DFT-r2SCAN predicts that tetragonal Ca6AuIn2 (P42/mnm, no. 136) has a Bader partial charge averaged over Ca sites of 1.24 e, a Bader partial charge averaged over Au sites of -1.75 e and a Bader partial charge averaged over In sites of -2.84 e.

r2SCAN+rVV10 predicts that KMgHgCl5 (C2/c) has a Bader partial charge averaged over K sites of 0.88 e, a Bader partial charge averaged over Mg sites of 1.74 e, a Bader partial charge averaged over Hg sites of 0.90 e and a Bader partial charge averaged over Cl sites of -0.70 e.

DFT-r2SCAN gives hexagonal TiNiB4 (P6/mmm, no. 191) a Bader partial charge averaged over Ti sites of 1.56 e, a Bader partial charge averaged over Ni sites of 0.44 e and a Bader partial charge averaged over B sites of -0.50 e.

DFT-r2SCAN gives orthorhombic Sr5Au6 (Cmmm, no. 65) a Bader partial charge averaged over Sr sites of 1.39 e and a Bader partial charge averaged over Au sites of -1.16 e.

r2SCAN+rVV10 predicts that monoclinic RbAlThTe4 (P21/m, no. 11) has a Bader partial charge averaged over Rb sites of 0.82 e, a Bader partial charge averaged over Al sites of 2.01 e, a Bader partial charge averaged over Th sites of 2.06 e and a Bader partial charge averaged over Te sites of -1.22 e.

r2SCAN+rVV10 gives hexagonal Ca2AsP (P-6m2, no. 187) a Bader partial charge averaged over Ca sites of 1.42 e, a Bader partial charge averaged over As sites of -1.41 e and a Bader partial charge averaged over P sites of -1.43 e.

DFT-r2SCAN gives monoclinic Cs2Tl3F5 (C2/m, no. 12) a Bader partial charge averaged over Cs sites of 0.89 e, a Bader partial charge averaged over Tl sites of 0.81 e and a Bader partial charge averaged over F sites of -0.84 e.

DFT-r2SCAN predicts that orthorhombic Mn2Pd6Au (Fmmm, no. 69) has a Bader partial charge averaged over Mn sites of 0.94 e, a Bader partial charge averaged over Pd sites of -0.24 e and a Bader partial charge averaged over Au sites of -0.43 e.

DFT-r2SCAN predicts that monoclinic K3VO2S2 (P21/c, no. 14) has a Bader partial charge averaged over K sites of 0.84 e, a Bader partial charge averaged over V sites of 1.97 e, a Bader partial charge averaged over O sites of -1.06 e and a Bader partial charge averaged over S sites of -1.18 e.

DFT-r2SCAN predicts that monoclinic Ir3PdSi4 (Pm, no. 6) has a Bader partial charge averaged over Ir sites of -1.38 e, a Bader partial charge averaged over Pd sites of -0.59 e and a Bader partial charge averaged over Si sites of 1.18 e.

r2SCAN+rVV10 gives Rb2TlAgBr6 (P21/c) a Bader partial charge averaged over Rb sites of 0.86 e, a Bader partial charge averaged over Tl sites of 1.09 e, a Bader partial charge averaged over Ag sites of 0.58 e and a Bader partial charge averaged over Br sites of -0.56 e.

r2SCAN+rVV10 gives monoclinic C14H14CoO7 (C2/c, no. 15) a Bader partial charge averaged over Co sites of 1.43 e, a Bader partial charge averaged over H sites of 0.32 e, a Bader partial charge averaged over C sites of 0.22 e and a Bader partial charge averaged over O sites of -1.28 e.

DFT-r2SCAN gives tetragonal TaMoIr6 (P4/mmm, no. 123) a Bader partial charge averaged over Ta sites of 1.78 e, a Bader partial charge averaged over Mo sites of 1.24 e and a Bader partial charge averaged over Ir sites of -0.50 e.

DFT-r2SCAN gives rhombohedral CaScZn17 (R3m, no. 160) a Bader partial charge averaged over Ca sites of 1.35 e, a Bader partial charge averaged over Sc sites of 1.53 e and a Bader partial charge averaged over Zn sites of -0.17 e.

DFT-r2SCAN gives VRuIr6 (P4/mmm) a Bader partial charge averaged over V sites of 1.38 e, a Bader partial charge averaged over Ru sites of 0.38 e and a Bader partial charge averaged over Ir sites of -0.29 e.

DFT-r2SCAN predicts that orthorhombic CaO2 (calcium peroxide) (Cmcm, no. 63) has a Bader partial charge averaged over Ca sites of 1.60 e and a Bader partial charge averaged over O sites of -0.80 e.